Q: What does r2SCAN+rVV10 give for C₁₆H₈Cl₂N₆NiO₄ in P-1?
A: The unsigned quadrupole coupling constant (QCC) of Cl is 19.2 MHz and the max. NQR freq. (Cl) is 9.76 MHz.

Q: What does r2SCAN+rVV10 give for Ba(SCN)Cl·H2O in Pnma?
A: The unsigned quadrupole coupling constant (QCC) of N is 2.19 MHz, the max. NQR freq. (N) is 1.67 MHz, the principal EFG component Vzz at the H site is 3.96 ×10²¹ V/m², the asymmetry parameter of the electric field gradient at H is 0.12, the unsigned quadrupole coupling constant (QCC) of H is 0.274 MHz and the max. NQR freq. (H) is 0.214 MHz.

Task: estimate the r²SCAN result for Ba2Ni2CuN2 in Cmce.
Answer: unsigned quadrupole coupling constant (QCC) of Ni 19.8 MHz, max. NQR freq. (Ni) 10.1 MHz, principal EFG component Vzz at the Cu site -7.36 ×10²¹ V/m², asymmetry parameter of the electric field gradient at Cu 0.90, unsigned quadrupole coupling constant (QCC) of Cu 39.1 MHz and max. NQR freq. (Cu) 22.1 MHz

Q: What does r2SCAN+U give for LiMnO₄Ti in C2/c?
A: The unsigned quadrupole coupling constant (QCC) of Mn is 23.9 MHz, the max. NQR freq. (Mn) is 6.76 MHz, the principal EFG component Vzz at the Ti site is -5.57 ×10²¹ V/m², the asymmetry parameter of the electric field gradient at Ti is 0.53, the unsigned quadrupole coupling constant (QCC) of Ti is 33.2 MHz and the max. NQR freq. (Ti) is 6.92 MHz.

Task: estimate the r²SCAN result for Ga₂MgS₆Te in C2/c.
Answer: unsigned quadrupole coupling constant (QCC) of Ga 23.3 MHz, max. NQR freq. (Ga) 11.8 MHz, principal EFG component Vzz at the Te site 17.0 ×10²¹ V/m² and asymmetry parameter of the electric field gradient at Te 0.73

Task: estimate the r²SCAN result for Co₂Hf₂In in Immm.
Answer: unsigned quadrupole coupling constant (QCC) of Co 35.2 MHz, max. NQR freq. (Co) 7.55 MHz, principal EFG component Vzz at the In site 15.8 ×10²¹ V/m², asymmetry parameter of the electric field gradient at In 0.51, unsigned quadrupole coupling constant (QCC) of In 295 MHz and max. NQR freq. (In) 48.1 MHz

Task: estimate the r2SCAN+rVV10 result for Ag₂Cl₆IrTl in R-3.
Answer: unsigned quadrupole coupling constant (QCC) of Cl 32.2 MHz and max. NQR freq. (Cl) 16.1 MHz

Q: What does r2SCAN+rVV10 give for C₁₁H₈FNO in P-1?
A: The unsigned quadrupole coupling constant (QCC) of N is 1.97 MHz, the max. NQR freq. (N) is 1.74 MHz, the principal EFG component Vzz at the F site is 27.1 ×10²¹ V/m² and the asymmetry parameter of the electric field gradient at F is 0.19.

Q: What does r²SCAN give for Cu₂La₂Sc in P4/mbm?
A: The unsigned quadrupole coupling constant (QCC) of Sc is 0.997 MHz, the max. NQR freq. (Sc) is 0.214 MHz, the principal EFG component Vzz at the Cu site is 6.70 ×10²¹ V/m², the asymmetry parameter of the electric field gradient at Cu is 0.40, the unsigned quadrupole coupling constant (QCC) of Cu is 35.6 MHz and the max. NQR freq. (Cu) is 18.3 MHz.

Task: estimate the r2SCAN+rVV10 result for F₃H₄NOTi in Pma2.
Answer: unsigned quadrupole coupling constant (QCC) of Ti 54.1 MHz, max. NQR freq. (Ti) 10.5 MHz, principal EFG component Vzz at the O site -1.17 ×10²¹ V/m², asymmetry parameter of the electric field gradient at O 0.03, unsigned quadrupole coupling constant (QCC) of O 0.727 MHz and max. NQR freq. (O) 0.218 MHz

Q: What does r2SCAN+rVV10 give for KFe₄HC₁₃O₁₃ in Cc?
A: The unsigned quadrupole coupling constant (QCC) of H is 0.049 MHz and the max. NQR freq. (H) is 0.046 MHz.

Q: What does r²SCAN give for CaGa₄Mg₃ in P4/mmm?
A: The unsigned quadrupole coupling constant (QCC) of Ga is 6.34 MHz and the max. NQR freq. (Ga) is 3.49 MHz.

Task: estimate the r²SCAN result for SrAu2InGa in P4/nmm.
Answer: unsigned quadrupole coupling constant (QCC) of In 5.07 MHz, max. NQR freq. (In) 0.844 MHz, principal EFG component Vzz at the Ga site -2.08 ×10²¹ V/m², asymmetry parameter of the electric field gradient at Ga 0.00, unsigned quadrupole coupling constant (QCC) of Ga 8.61 MHz and max. NQR freq. (Ga) 4.30 MHz

Task: estimate the r2SCAN+rVV10 result for paraelectric antimony sulphoiodide.
Answer: unsigned quadrupole coupling constant (QCC) of S 11.6 MHz, max. NQR freq. (S) 6.56 MHz, principal EFG component Vzz at the I site -32.2 ×10²¹ V/m², asymmetry parameter of the electric field gradient at I 0.51, unsigned quadrupole coupling constant (QCC) of I 536 MHz and max. NQR freq. (I) 154 MHz

Task: estimate the r²SCAN result for CsF₅NaNbO in Pbcn.
Answer: unsigned quadrupole coupling constant (QCC) of Nb 90.5 MHz, max. NQR freq. (Nb) 15.0 MHz, principal EFG component Vzz at the O site -4.62 ×10²¹ V/m², asymmetry parameter of the electric field gradient at O 0.18, unsigned quadrupole coupling constant (QCC) of O 2.86 MHz and max. NQR freq. (O) 0.852 MHz

Task: estimate the r2SCAN+U+rVV10 result for NaInTiCl6 in P312.
Answer: unsigned quadrupole coupling constant (QCC) of In 3.23 MHz, max. NQR freq. (In) 0.539 MHz, principal EFG component Vzz at the Ti site 0.14 ×10²¹ V/m², asymmetry parameter of the electric field gradient at Ti 0.00, unsigned quadrupole coupling constant (QCC) of Ti 0.837 MHz and max. NQR freq. (Ti) 0.179 MHz